Simulation summary

formula & symmetry & theory & remark & result \\
\hline
YGa5N6 & P3m1 & PET-MAD-S 1.6 (machine-learned potential) & - & unit cell volume 148.9 Å³; number of formula units Z 1 \\
Ba$_{2}$NiZn & #160 & r2SCAN+rVV10 & - & unit cell volume (hexagonal axes, Z = 3) 415.3 Å³ \\
Zr$_{3}$Ru & #63 & r2SCAN meta-GGA & - & unit cell volume (16 atoms) 335.7 Å³ \\
LaCrWO6 & P-31c & r2SCAN+U & - & unit cell volume 238.7 Å³; number of atoms in the cell 18 \\
PdSCl & #12 & r2SCAN+rVV10 & - & unit cell volume (12 atoms) 250.0 Å³ \\
TaMo$_{2}$W$_{3}$Al$_{2}$ & #5 & PET-OMat-S (machine-learned potential) & - & unit cell volume (Z = 2) 253.7 Å³ \\
fcc Fe & Fm-3m & DFT (PBE) & not the ground state & unit cell volume (4 atoms) 42.25 Å³ \\
Ge$_{5}$C$_{3}$ & #115 & r2SCAN meta-GGA & - & unit cell volume 119.9 Å³; number of formula units Z 1; volume per atom 14.98 Å³ \\
MgScInAl & #47 & SCAN+rVV10 & - & unit cell volume 79.53 Å³; number of atoms in the cell 4 \\
Ba$_{2}$CN$_{2}$I$_{2}$ & #12 & DFT (PBEsol) & - & unit cell volume 401.6 Å³; number of formula units Z 2 \\
MnCo2Pd & P3m1 & PET-OMat-S (machine-learned potential) & - & unit cell volume 50.76 Å³; number of formula units Z 1 \\
Sr3Zr3In2C2 & P-4m2 & rev-vdW-DF2 & - & unit cell volume (10 atoms) 238.8 Å³; volume per atom 23.88 Å³ \\
PbSnSeTe & #186 & r2SCAN+rVV10 & - & unit cell volume 303.7 Å³; number of formula units Z 2 \\
MgCdZnS$_{3}$ & #156 & DFT (PBE) & - & unit cell volume 138.3 Å³; number of formula units Z 1 \\
Pt$_{3}$PdSi$_{4}$ & #6 & DFT (PBEsol) & - & unit cell volume 118.4 Å³; number of formula units Z 1 \\
cubic perovskite GeTiO$_{3}$ & - & DFT (PBE) & - & unit cell volume (5 atoms) 58.74 Å³ \\
LiRhPdZn & #216 & r2SCAN meta-GGA & - & unit cell volume (Z = 4) 209.4 Å³ \\
TaNbP2 & P-6m2 & DFT (PBE) & - & unit cell volume 63.94 Å³; number of atoms in the cell 4 \\
CaTl$_{4}$O$_{2}$ & #164 & r2SCAN meta-GGA & - & unit cell volume 160.1 Å³; number of atoms in the cell 7; volume per atom 22.87 Å³ \\
LaY$_{2}$Se$_{4}$ & #63 & r2SCAN+rVV10 & - & unit cell volume (28 atoms) 751.8 Å³ \\
In2PAs & R-3m & vdW-DF & - & unit cell volume (hexagonal axes) 294.2 Å³; number of formula units Z 3 \\
Li2InBS4 & I-4 & PET-OMat-S (machine-learned potential) & - & unit cell volume (Z = 2) 305.6 Å³ \\
Cs$_{2}$Na$_{3}$LiAsP & #6 & PET-OMat-S (machine-learned potential) & - & unit cell volume 257.2 Å³; number of atoms in the cell 8 \\
Sn2Ge2Sb5 & P6/mmm & r2SCAN+rVV10 & - & unit cell volume (9 atoms) 235.0 Å³; volume per atom 26.11 Å³ \\
PrYCr$_{4}$Si$_{4}$ & #123 & r2SCAN meta-GGA & - & unit cell volume (Z = 1) 176.1 Å³; volume per atom 17.61 Å³ \\
GaBP$_{2}$ & #115 & DFT (PBE) & - & unit cell volume (Z = 1) 63.61 Å³ \\
MnNi2 & I41/amd & r2SCAN meta-GGA & - & unit cell volume 275.8 Å³; number of atoms in the cell 24; volume per atom 11.49 Å³ \\
PtGeSb2TeSe4 & Cm & PET-OMat-S (machine-learned potential) & - & unit cell volume 479.8 Å³; number of atoms in the cell 18 \\
MgTiPtPd & #216 & HSE06 hybrid DFT & - & unit cell volume (16 atoms) 248.4 Å³; volume per atom 15.52 Å³ \\
Ti$_{4}$WGa$_{3}$ & #123 & r2SCAN meta-GGA & - & unit cell volume 125.1 Å³; number of atoms in the cell 8; volume per atom 15.64 Å³ \\
lanthanum lutetium oxide (LaLuO$_{3}$) & #156 & SevenNet-0 (machine-learned potential) & - & unit cell volume (Z = 1) 73.78 Å³ \\
CuZnAl & #216 & r2SCAN meta-GGA & - & unit cell volume 185.8 Å³; number of atoms in the cell 12 \\